DFT results

r2SCAN+rVV10 gives FrTaSiS5 [P-1] a distance to the convex hull of 0.0 meV/atom, a density of 4.71 g/cc and a SOC-corrected formation energy of -1.149 eV atom⁻¹.

r2SCAN+rVV10 gives C15H14N4O [P2_1] a distance to the convex hull of 270 meV/atom, a cohesive energy (E_coh) of 5.01 eV atom⁻¹ and a density of 1.35 g/cc.

r2SCAN+rVV10 gives CsGeBrF2 [P2_1/m] a distance to the convex hull of 75 meV/atom, a cohesive energy (E_coh) of 3.80 eV atom⁻¹ and a density of 3.97 g/cc.

DFT (r2SCAN) predicts that BaCa2PtO5 [Immm] has a distance to the convex hull of 33 meV/atom, a cohesive energy (E_coh) of 5.26 eV atom⁻¹, a density of 6.46 g/cc and a SOC-corrected formation energy of -2.375 eV atom⁻¹.

r2SCAN+rVV10 predicts that K2LaP2S7 [P2_1/c] has a distance to the convex hull of 0.0 meV/atom, a cohesive energy (E_coh) of 4.15 eV atom⁻¹ and a density of 2.74 g/cc.

DFT (r2SCAN) predicts that LaAuSn [F-43m] has a distance to the convex hull of 0.0 meV/atom, a cohesive energy (E_coh) of 4.49 eV atom⁻¹, a density of 8.93 g/cc and a SOC-corrected formation energy of -0.971 eV atom⁻¹.

r2SCAN+U gives TlPb2PuBr8 [P2/m] a distance to the convex hull of 43 meV/atom and a density of 5.45 g/cc.

Experimentally, Ca3UO6 (phase not stated) has a formation enthalpy of -3305.4 kJ/mol, or -3.4258 eV/atom (298.15 K, solution calorimetry). DFT (r2SCAN) predicts that tricalcium uranate [R-3] has a distance to the convex hull of 0.0 meV/atom, a cohesive energy (E_coh) of 6.30 eV atom⁻¹, a density of 4.95 g/cc and a SOC-corrected formation energy of -3.449 eV atom⁻¹.